First-principles data

cesium monosilicide (space group I4_1/acd) by r2SCAN+rVV10 → total spin moment per formula unit 0.00 μB
Li3Lu5O9 (space group Pc) by HSE06 → net moment 0.00 μB per formula unit
K2Al7 (space group P-3m1) by r2SCAN → net magnetic moment per formula unit 0.00 μB
Ti3Pd2In3 (space group P-62m) by r2SCAN → magnetic moment 0.61 μB/formula unit
Ruddlesden-Popper barium orthostannate by HSE06 → magnetic moment 0.00 μB per formula unit
ScWO4Cl (space group P4/nmm) by r2SCAN → net magnetic moment 0.00 μB per formula unit
Ge7SiAs8Se8 (space group Fdd2) by r2SCAN+rVV10 → magnetic moment 0.00 μB/formula unit
Ni3Pd (space group Fm-3m) by PW91 (remark: another spin order may be lower) → magnetic moment 2.26 μB/formula unit
MgCr2Se4 (space group Fd-3m) by PW91 → total magnetic moment 6.00 μB per formula unit
SrNiYTaO6 (space group F-43m) by r2SCAN (remark: another spin order may be lower) → net moment 2.0 μB/formula unit
Mg2Ni5B4 (space group Fmmm) by r2SCAN → net magnetic moment per formula unit 0.00 μB
LaAuAl4Ge2 (space group R-3m) by r2SCAN → total spin moment per formula unit 0.00 μB
LiRu2Rh2 (space group R-3m) by r2SCAN → total spin moment 0.00 μB/formula unit
P2H4 (space group P21/c) by r2SCAN+D4 → magnetic moment 0.00 μB/formula unit
ZrAl2Mn3 (space group P4/mmm) by r2SCAN+rVV10 (remark: another spin order may be lower) → magnetic moment 9.27 μB per formula unit
DyMoB4 (space group Pbam) by r2SCAN (remark: other calculations of this phase find no net moment) → total spin moment 4.97 μB/formula unit